First-principles data

As measured, YVO4 (I41/amd) has a thermal conductivity of 9.5 W/(m K) (single crystal, along c, undoped, approximate literature average). When YVO4 in I41/amd (temperature: 300) is calculated with r²SCAN, the lattice contribution to the c-axis thermal conductivity at 300 K from Boltzmann transport theory at the r2SCAN level is 10.97 W/mK and the phonon thermal conductivity divided by linear expansion coefficient at 300 K from r2SCAN is 2.52 MW/m. When GeSb2Te in #160 (temperature: 300) is calculated with r2SCAN+rVV10, the lattice contribution to the c-axis thermal conductivity at 300 K from Boltzmann transport theory at the r2SCAN level is 1.02 W/mK. Experimentally, ZnS (F-43m) has a thermal conductivity of 27.2 W/(m K) (298 K, multispectral-grade CVD). We ran r²SCAN on 4H-zinc monosulfide (temperature: 300) and found that its lattice contribution to the c-axis thermal conductivity at 300 K from Boltzmann transport theory at the r2SCAN level is 30.08 W/mK. We ran r²SCAN on ordered Ta0.5Nb0.5O2 in #109 (temperature: 300, grain: 20) and found that its lattice contribution to the c-axis thermal conductivity at 300 K from Boltzmann transport theory at the r2SCAN level is 3.03 W/mK. We ran r2SCAN+rVV10 on LiBTe2 in #122 (temperature: 300) and found that its lattice contribution to the c-axis thermal conductivity at 300 K from Boltzmann transport theory at the r2SCAN level is 7.70 W/mK. We ran r²SCAN on Sr2LaAlO5 in P21/c (temperature: 300) and found that its lattice contribution to the c-axis thermal conductivity at 300 K from Boltzmann transport theory at the r2SCAN level is 2.31 W/mK. In the lab, GaP (F-43m) shows a thermal conductivity of 77 W/(m K) (zincblende, 298 K). When zinc-blende GaP in F-43m (temperature: 300, grain: 20) is calculated with r²SCAN, the lattice contribution to the c-axis thermal conductivity at 300 K from Boltzmann transport theory at the r2SCAN level is 102.25 W/mK. When Be3TeSe2 in Imm2 (temperature: 300) is calculated with r2SCAN+rVV10, the lattice contribution to the c-axis thermal conductivity at 300 K from Boltzmann transport theory at the r2SCAN level is 44.16 W/mK. We ran r²SCAN on BeSiP2 in Pca21 (temperature: 300) and found that its lattice contribution to the c-axis thermal conductivity at 300 K from Boltzmann transport theory at the r2SCAN level is 82.02 W/mK. In experiments on CdS (phase not stated), the thermal conductivity is 0.2 W/(cm K) (along c, 300 K, lattice part). We ran r2SCAN+rVV10 on cubic cadmium monosulfide in #216 (temperature: 300) and found that its lattice contribution to the c-axis thermal conductivity at 300 K from Boltzmann transport theory at the r2SCAN level is 12.69 W/mK.